crystal & symmetry & case & theory & remark & result \\
\hline
YBiO2Se & Cmcm & - & DFT-PBEsol & - & directionally averaged hole effective mass (harmonic mean) 0.574 m_e; isotropic shear modulus μ (Hill approximation) 34.80 GPa; VRH Young's modulus 91.85 GPa; highest zone-center phonon frequency of the computed cell 551.5 cm⁻¹; energy of mixing ΔE$_{mix}$ (reference states: Bi$_{2}$O$_{2}$Se and Y$_{2}$O$_{2}$Se, both in space group I4/mmm) 16.33 meV atom⁻¹; Poisson's ratio (Hill) 0.320 \\
trigonal Ba$_{3}$CaNb$_{2}$O$_{9}$ & #164 & - & DFT-r2SCAN & - & average longitudinal optical (LO) phonon energy 63 meV \\
triclinic C$_{14}$H$_{18}$Cu$_{2}$N$_{2}$O$_{14}$ & #2 & - & r²SCAN+rVV10 & - & elastic modulus c$_{11}$ 78.8 GPa; elastic modulus c$_{12}$ 32.8 GPa; elastic modulus c$_{13}$ 27.3 GPa; elastic modulus c$_{22}$ 32.7 GPa; elastic modulus c$_{23}$ 24.7 GPa; elastic modulus c$_{33}$ 36.0 GPa \\
orthorhombic ordered Sn$_{0.5}$Ge$_{0.5}$AlP$_{2}$ & #38 & Amm2-type order, 100% pairs of dissimilar atoms & DFT-r2SCAN & - & E$_{form}$ -0.2 eV atom⁻¹ \\
tetragonal InCuHgSiS$_{4}$ & #82 & keeping the AgCuHgSiS$_{4}$ lattice & PET-MAD-S 1.6 (machine-learned potential) & - & lowest optical phonon frequency at Γ (imaginary shown as negative) -73.61 cm⁻¹ \\
orthorhombic KHg(OCN)$_{3}$ & #62 & - & r²SCAN shifted to the HSE06 gap & - & photon energy hν at the 1 per micron onset of direct absorption 4.94 eV; calculated energy difference ΔE (absorption onset minus band gap) 0.17 eV; photon energy hν at the 10 per micron onset of direct absorption 6.04 eV; α$_{direct}$ at λ = 589 nm 0.00 per μm; maximum theoretical PV efficiency for a 0.5-micrometer-thick absorber (direct absorption only) 0.0 % \\
orthorhombic La$_{4}$RhCu$_{3}$ & #25 & - & DFT-r2SCAN & metallic, and in good metals electrons carry most of the heat & Pugh's ratio B/G 5.05; longitudinal sound velocity v$_{L}$ 3.16 km/s; sound velocity v$_{T}$ (shear mode) 1.25 km/s; average elastic wave velocity v$_{m}$ 1.42 km/s; Debye temperature T$_{D}$ 145 K; minimum lattice thermal conductivity κ$_{min}$ 0.37 W/m·K \\
MoSi2-type Au$_{2}$Al & - & +1.6% strain along the [110] axis, no transverse cell relaxation & DFT-r2SCAN & - & mean nearest-neighbour (NN) spacing 2.736 Å; min. Al–1NN distance 2.736 Å; maximum first-shell Al–neighbour separation r$_{max}$ 3.371 Å \\
CoNi & R-3m & - & DFT-r2SCAN & metallic, and in good metals electrons carry most of the heat & Pugh's ratio B/G 2.25; longitudinal sound velocity v$_{L}$ 6.23 km/s; sound velocity v$_{T}$ (shear mode) 3.29 km/s; average elastic wave velocity v$_{m}$ 3.68 km/s; Debye temperature T$_{D}$ 498 K; minimum lattice thermal conductivity κ$_{min}$ 1.5 W/m·K \\
tetragonal ZnSnSb$_{2}$ & #122 & -3% strain applied along the [110] axis & PET-MAD-S 1.6+D3(BJ) (machine-learned potential) & - & cell volume per atom 30 Å^3/atom \\
TcP3 & Pnma & (010) surface, 7.7 Å film & DFT-r2SCAN & - & mean nearest-neighbour (NN) spacing 2.225 Å; extent of the slab's atomic coordinates along the surface normal 6.351 Å; minimum atomic pair distance r$_{min}$ 2.156 Å \\
La5Cu4AuAl15 & I4mm & (101) surface, ending in La over Al, Al, Cu, Al, La, Al, Al, Cu, Al, La, Al, Al, Cu, Al, La, Al, Al and Cu & DFT-r2SCAN & - & workfunction 3.5 eV \\
orthorhombic CuGaSb$_{2}$ & #29 & - & r²SCAN+rVV10 & - & E$_{form}$ 0.1 eV atom⁻¹ \\
rhombohedral Mg$_{2}$Ni$_{3}$Ga (0001) surface & #166 & Ga termination above Mg and, on the other side, Mg termination above 3 Ni & DFT-r2SCAN & - & γ$_{avg}$ 1.72 J m⁻²; mean surface stress (f$_{xx}$ + f$_{yy}$)/2 (tension positive) 2.2 N/m \\
Tb2ErIn3Te6 & C2/m & - & r²SCAN+rVV10 & - & N(E$_{F}$) including spin-orbit coupling 0.019 per eV per atom \\
hexagonal Ga$_{2}$S$_{3}$ & - & magnesium-for-gallium substitution (Mg$_\text{Ga}$), under growth conditions most conducive to the defect, on the 6a site at (0.01, 0.33, 0) & r²SCAN with HSE06 band edges & - & formation energy with the Fermi level at midgap 0.40 eV \\
CsCl-type CoBe (110) surface & - & spin-unpolarized & DFT-r2SCAN & - & γ$_{surf}$ 3.0 J m⁻² \\
tetragonal MnCo$_{3}$Al$_{4}$ & #123 & - & DFT-r2SCAN & - & nearest-neighbour Co–Al distance 2.44 Å; nearest-neighbour Mn–Al distance 2.60 Å \\
orthorhombic PbSnO$_{3}$ & #63 & - & DFT-HSE06 & - & lowest optical phonon frequency at Γ (imaginary shown as negative) 51.29 cm⁻¹ \\
orthorhombic CaSnSeS & #25 & - & r²SCAN+SOC & The undoped crystal's own electrons and holes change the coefficient by 10 μV/K or more up to 10¹⁸ per cm³ at 300 K, up to 10¹⁹ at 600 K and up to 10¹⁹ at 900 K, and the second set's often at heavier doping and lower temperature too. Those values hang on the gap, and on giving electrons and holes the same relaxation time. r2SCAN usually makes a gap too narrow. HSE06 gives these bands a gap of 0.13 eV & intrinsic carrier concentration at 300 K 6.8e+17 cm^-3; intrinsic carrier concentration at 600 K 3e+18 cm^-3; intrinsic carrier concentration at 900 K 8.2e+18 cm^-3 \\
Mn4RuGa5 & P4/m & - & DFT-r2SCAN & - & ρ 7.81 g/cc; decomposition energy ΔE$_{d}$ (compound minus competing phases) 46 meV atom⁻¹; cohesive energy 3.58 eV atom⁻¹; Fermi-level density of states 0.47 per eV per atom \\
NbS$_{3}$-I & #2 & - & r²SCAN+rVV10 & - & rms vibrational amplitude of Nb in the a direction at 298 K 0.074 Å; rms displacement u$_{rms}$ of Nb along [010] at T = 298 K 0.063 Å; root mean square atomic displacement (Nb, ∥ c, 298 K) 0.074 Å; rms vibrational amplitude of S in the a direction at 298 K 0.088 Å; rms displacement u$_{rms}$ of S along [010] at T = 298 K 0.085 Å; root mean square atomic displacement (S, ∥ c, 298 K) 0.098 Å \\
orthorhombic BaY$_{2}$PdSe$_{4}$ & #63 & - & DFT-HSE06 & - & calculated band gap E$_{g}$ 1.1 eV \\
triclinic LiHC$_{2}$O$_{2}$ & #2 & - & DFT-r2SCAN & - & electron effective mass 4.10 m_e \\